In3Pt2PdY3 (P-62m) was studied in PBEsol + spin-orbit coupling, where its superconducting energy gap equals 0.050 meV, its London magnetic penetration depth equals 66 nm, its coherence length equals 1200 nm, its γ (with electron-phonon mass enhancement) equals 20 mJ/(K² mol of formula units), its Fermi-level density of states g(EF) summed over spin equals 0.67 per eV per atom and its plasma frequency equals 3.6 eV.
Within r2SCAN, Zr3GeN (Cmcm) is found to have a superconducting energy gap of 0.031 meV, a London magnetic penetration depth of 71 nm, a coherence length of 1900 nm, a γ (with electron-phonon mass enhancement) of 7.2 mJ/(K² mol of formula units), a Fermi-level density of states g(EF) summed over spin of 0.45 per eV per atom and a plasma frequency of 3.2 eV.